DFT results

r2SCAN+D4 run on P4N3Cl11 in R3, no. 146 finished: density = 1.98 g/cm^3
MS2 run on Mg3SSe2 in P3m1, (11-20) surface, 8.3 Å film (remark: doubtful: it includes the strain energy of another functional's geometry) finished: surface energy σ = 0.54 J/m^2
PW91 run on NbTiN2 in P4/nmm, no. 129, using the HfTiN2 cell parameters finished: calculated bandgap = 0.00 eV
DFT-PBEsol run on TiRu in Pm-3m, no. 221, using the VRu cell parameters finished: density of states within about 0.2 eV of the Fermi energy = 0.252 states/eV per atom, mean magnitude of the group velocity on the Fermi surface = 7.945 10⁵ m/s, orientationally averaged unscreened plasma frequency = 5.540 eV, (ρλ)_avg over directions = 12.59 10⁻¹⁶ Ω m²
DFT (r2SCAN) run on LiTaRu2 in Fm-3m, no. 225 finished: density = 11.57 g/cm^3, cohesive energy = 5.74 eV per atom, DOS at EF = 0.77 per eV per atom
DFT-PBEsol run on tetragonal lanthanum dicarbide in I4/mmm, no. 139 finished: density of states within about 0.2 eV of the Fermi energy = 0.330 states/eV per atom, mean magnitude of the group velocity on the Fermi surface = 7.377 10⁵ m/s, orientationally averaged unscreened plasma frequency = 5.769 eV, ωp (basal plane) = 5.372 eV, free-carrier plasma energy in the c direction = 6.490 eV, (ρλ)_avg over directions = 12.18 10⁻¹⁶ Ω m²
DFT (r2SCAN) run on CaZnOSe in P63mc finished: compression modulus = 69 GPa
DFT (r2SCAN) run on Ti2HgC in P63/mmc, no. 194 finished: density = 8.70 g/cm^3, cohesive energy = 5.04 eV per atom, DOS at EF = 0.43 per eV per atom